First-principles data

W$_{2}$ScCuO$_{8}$ in P-1, #2 by r2SCAN + SOC (remark: The undoped crystal's own electrons and holes change the coefficient by 10 μV/K or more up to 10¹⁹ per cm³ at 900 K, and the second set's often at heavier doping and lower temperature too. Those values, of which some even have their sign reversed, hang on the gap, and on giving electrons and holes the same relaxation time. r2SCAN usually makes a gap too narrow. HSE06 gives these bands a gap of 2.08 eV) -> undoped electrical conductivity over relaxation time along the best-conducting direction at 600 K 0.00044 ×10¹⁸ per Ω m s, undoped electrical conductivity over relaxation time along the best-conducting direction at 900 K 0.022 ×10¹⁸ per Ω m s, undoped σ/τ along the second-best conducting axis at 600 K 0.00024 ×10¹⁸ per Ω m s, undoped σ/τ along the second-best conducting axis at 900 K 0.012 ×10¹⁸ per Ω m s, intrinsic conductivity per relaxation time σ/τ at 600 K along the least conductive axis 0.00018 ×10¹⁸ per Ω m s, intrinsic conductivity per relaxation time σ/τ at 900 K along the least conductive axis 0.011 ×10¹⁸ per Ω m s
costibite CoSbS in Pmn21 by r2SCAN + SOC (remark: The undoped crystal's own electrons and holes change the coefficient by 10 μV/K or more up to 10²⁰ per cm³ at 300 K, up to 10²⁰ at 600 K and up to 10²⁰ at 900 K, and the second set's often at heavier doping and lower temperature too. Those values, of which some even have their sign reversed, hang on the overlap, and on giving electrons and holes the same relaxation time. r2SCAN can close a real gap. HSE06 gives these bands a gap of 0.58 eV) -> intrinsic σ/τ along the a axis at 300 K 4.6 ×10¹⁸ per Ω m s, intrinsic σ/τ along the a axis at 600 K 9.9 ×10¹⁸ per Ω m s, intrinsic σ/τ along the a axis at 900 K 17 ×10¹⁸ per Ω m s, undoped conductivity σ along lattice vector b divided by scattering time τ at 300 K 2.3 ×10¹⁸ per Ω m s, undoped conductivity σ along lattice vector b divided by scattering time τ at 600 K 4.5 ×10¹⁸ per Ω m s, undoped conductivity σ along lattice vector b divided by scattering time τ at 900 K 7.3 ×10¹⁸ per Ω m s
Ag2HgGeTe2Se2 in C2 by HSE06 + SOC -> intrinsic conductivity per relaxation time σ/τ at 300 K along the least conductive axis 9e-05 ×10¹⁸ per Ω m s, intrinsic conductivity per relaxation time σ/τ at 600 K along the least conductive axis 0.025 ×10¹⁸ per Ω m s, intrinsic conductivity per relaxation time σ/τ at 900 K along the least conductive axis 0.23 ×10¹⁸ per Ω m s
Hg$_{4}$MgTe$_{5}$ in I-4m2, #119 by HSE06 + SOC -> intrinsic conductivity per unit relaxation time (σ/τ) at T = 300 K 0.014 ×10¹⁸ per Ω m s, intrinsic conductivity per unit relaxation time (σ/τ) at T = 600 K 0.27 ×10¹⁸ per Ω m s, intrinsic conductivity per unit relaxation time (σ/τ) at T = 900 K 0.85 ×10¹⁸ per Ω m s
AuNaTe in P6$_{3}$/mmc, #194 by r2SCAN + SOC (remark: The undoped crystal's own electrons and holes change the coefficient by 10 μV/K or more up to 10²⁰ per cm³ at 300 K, up to 10²⁰ at 600 K and up to 10²⁰ at 900 K, and the second set's often at heavier doping and lower temperature too. Those values, of which some even have their sign reversed, hang on the overlap, and on giving electrons and holes the same relaxation time. r2SCAN can close a real gap) -> intrinsic conductivity per unit relaxation time (σ/τ) at T = 300 K 8.9 ×10¹⁸ per Ω m s, intrinsic conductivity per unit relaxation time (σ/τ) at T = 600 K 13 ×10¹⁸ per Ω m s, intrinsic conductivity per unit relaxation time (σ/τ) at T = 900 K 18 ×10¹⁸ per Ω m s
SnCdNa$_{2}$ in P6$_{3}$/mmc, #194 by r2SCAN + SOC (remark: The undoped crystal's own electrons and holes change the coefficient by 10 μV/K or more up to 10²⁰ per cm³ at 300 K, up to 10²⁰ at 600 K and up to 10²⁰ at 900 K, and the second set's often at heavier doping and lower temperature too. Those values, of which some even have their sign reversed, hang on the overlap, and on giving electrons and holes the same relaxation time. r2SCAN can close a real gap) -> intrinsic σ/τ along the a axis at 300 K 25 ×10¹⁸ per Ω m s, intrinsic σ/τ along the a axis at 600 K 28 ×10¹⁸ per Ω m s, intrinsic σ/τ along the a axis at 900 K 32 ×10¹⁸ per Ω m s, c-axis electrical conductivity per relaxation time σ/τ of the undoped material at 300 K 6.4 ×10¹⁸ per Ω m s, c-axis electrical conductivity per relaxation time σ/τ of the undoped material at 600 K 7.6 ×10¹⁸ per Ω m s, c-axis electrical conductivity per relaxation time σ/τ of the undoped material at 900 K 9.3 ×10¹⁸ per Ω m s
Cu2P7 in C2/m by r2SCAN + SOC (remark: The undoped crystal's own electrons and holes change the coefficient by 10 μV/K or more up to 10¹⁸ per cm³ at 900 K, and the second set's often at heavier doping and lower temperature too. Those values hang on the gap, and on giving electrons and holes the same relaxation time. r2SCAN usually makes a gap too narrow) -> undoped electrical conductivity over relaxation time along the best-conducting direction at 600 K 0.0024 ×10¹⁸ per Ω m s, undoped electrical conductivity over relaxation time along the best-conducting direction at 900 K 0.061 ×10¹⁸ per Ω m s, undoped σ/τ along the second-best conducting axis at 600 K 0.0022 ×10¹⁸ per Ω m s, undoped σ/τ along the second-best conducting axis at 900 K 0.052 ×10¹⁸ per Ω m s, intrinsic conductivity per relaxation time σ/τ at 600 K along the least conductive axis 0.0012 ×10¹⁸ per Ω m s, intrinsic conductivity per relaxation time σ/τ at 900 K along the least conductive axis 0.030 ×10¹⁸ per Ω m s
Ba2Ca2Bi2Se in I4/mmm by HSE06 + SOC -> intrinsic σ/τ along the a axis at 300 K 0.00030 ×10¹⁸ per Ω m s, intrinsic σ/τ along the a axis at 600 K 0.065 ×10¹⁸ per Ω m s, intrinsic σ/τ along the a axis at 900 K 0.48 ×10¹⁸ per Ω m s, c-axis electrical conductivity per relaxation time σ/τ of the undoped material at 300 K 6.6e-05 ×10¹⁸ per Ω m s, c-axis electrical conductivity per relaxation time σ/τ of the undoped material at 600 K 0.017 ×10¹⁸ per Ω m s, c-axis electrical conductivity per relaxation time σ/τ of the undoped material at 900 K 0.13 ×10¹⁸ per Ω m s
InLaTe$_{2}$ in Amm2, #38 by r2SCAN + SOC (remark: The undoped crystal's own electrons and holes change the coefficient by 10 μV/K or more up to 10¹⁹ per cm³ at 600 K and up to 10²⁰ at 900 K, and the second set's often at heavier doping and lower temperature too. Those values, of which some even have their sign reversed, hang on the gap, and on giving electrons and holes the same relaxation time. r2SCAN usually makes a gap too narrow. HSE06 gives these bands a gap of 0.41 eV) -> c-axis electrical conductivity per relaxation time σ/τ of the undoped material at 300 K 0.0012 ×10¹⁸ per Ω m s, c-axis electrical conductivity per relaxation time σ/τ of the undoped material at 600 K 0.047 ×10¹⁸ per Ω m s, c-axis electrical conductivity per relaxation time σ/τ of the undoped material at 900 K 0.23 ×10¹⁸ per Ω m s
Ag2BeSiTe4 in I-4 by r2SCAN + SOC -> intrinsic conductivity per unit relaxation time (σ/τ) at T = 600 K 8.5e-05 ×10¹⁸ per Ω m s, intrinsic conductivity per unit relaxation time (σ/τ) at T = 900 K 0.0061 ×10¹⁸ per Ω m s
CdIn4As4Se in R3m by HSE06 + SOC -> intrinsic σ/τ along the a axis at 300 K 0.0011 ×10¹⁸ per Ω m s, intrinsic σ/τ along the a axis at 600 K 0.085 ×10¹⁸ per Ω m s, intrinsic σ/τ along the a axis at 900 K 0.43 ×10¹⁸ per Ω m s, c-axis electrical conductivity per relaxation time σ/τ of the undoped material at 300 K 0.00081 ×10¹⁸ per Ω m s, c-axis electrical conductivity per relaxation time σ/τ of the undoped material at 600 K 0.066 ×10¹⁸ per Ω m s, c-axis electrical conductivity per relaxation time σ/τ of the undoped material at 900 K 0.35 ×10¹⁸ per Ω m s
In2GeS in I-42d by r2SCAN + SOC (remark: The undoped crystal's own electrons and holes change the coefficient by 10 μV/K or more up to 10¹⁹ per cm³ at 600 K and up to 10²⁰ at 900 K, and the second set's often at heavier doping and lower temperature too. Those values, of which some even have their sign reversed, hang on the gap, and on giving electrons and holes the same relaxation time. r2SCAN usually makes a gap too narrow. HSE06 gives these bands a gap of 0.70 eV) -> intrinsic σ/τ along the a axis at 300 K 0.0013 ×10¹⁸ per Ω m s, intrinsic σ/τ along the a axis at 600 K 0.16 ×10¹⁸ per Ω m s, intrinsic σ/τ along the a axis at 900 K 0.87 ×10¹⁸ per Ω m s, c-axis electrical conductivity per relaxation time σ/τ of the undoped material at 300 K 0.0014 ×10¹⁸ per Ω m s, c-axis electrical conductivity per relaxation time σ/τ of the undoped material at 600 K 0.18 ×10¹⁸ per Ω m s, c-axis electrical conductivity per relaxation time σ/τ of the undoped material at 900 K 0.96 ×10¹⁸ per Ω m s